Computed values

[DFT (PBEsol)] As3BNb4 (space group P63/mmc): total magnetic moment per formula unit = 0.00 μB
[r2SCAN meta-GGA] DyMoO4 (space group I41/amd) (remark: another spin order may be lower): total magnetic moment per formula unit = 5.42 μB
[DFT (PBE)] BrOY (space group P4/nmm): total magnetic moment per formula unit = 0.00 μB
[r2SCAN meta-GGA] Fe11Sb10Ta9 (space group P-4m2) (remark: the magnetic order is undecided): total magnetic moment per formula unit = 3.0 μB